Calculated properties

Ba$_{6}$K$_{3}$O$_{3}$P$_{2}$Sb (C2/m) by hybrid DFT (HSE06) => formation energy -1.49 eV/atom